Compound & Symmetry & System & Theory & Result & measured \\
\hline
t-ZrO$_{2}$ & - & (101) slab, 5.9-Å-thick slab & r²SCAN+D3(BJ) & surface energy σ 1.4 J/m² & ZrO2 (tetragonal, P42/nmc): mean surface energy 0.9 J/m² (nanostructure, surface enthalpy, nanocrystalline samples, area from XRD crystallite size, oxide melt solution calorimetry) \\
trigonal TlZnBr$_{4}$ & P$\bar{3}$ & - & r²SCAN+rVV10 & D$_{calc}$ 5.43 g/cm³; ΔE vs. competing phases 38 meV/atom; cohesive energy 2.49 eV atom⁻¹ & - \\
Al2PSb & P-4m2 & +1% uniaxial strain along [100] & GW (G₀W₀@PBE) & computed direct band gap 1.177 eV & - \\
Na2TeI6 & R-3 & - & r²SCAN+rVV10 & magnetic moment 0.0 Bohr magnetons per atom & - \\